First-principles data

At the DFT-r2SCAN level, Co$_3$NiPt$_4$ (I4/mmm) shows a DOS at E$_F$ with SOC of 0.78 per eV per atom and a cohesive energy with SOC of 5.01 eV/atom.